compound & symmetry & theory & mass that the first step takes up as Mg [%] \\
\hline
La8Ge5I & I-4 & DFT-r2SCAN & 1.1 \\